GW (G0W0@r2SCAN) gives Ba3W2O9 (R-3m) a theoretical smallest valence-to-conduction band separation at the same k-point of 4.52 eV, a Z factor at the valence band edge of 0.75, a quasiparticle weight at the conduction band minimum of 0.80, a theoretical electronic band gap E_g with SOC included of 4.44 eV and a theoretical SOC-corrected minimum direct gap of 4.44 eV.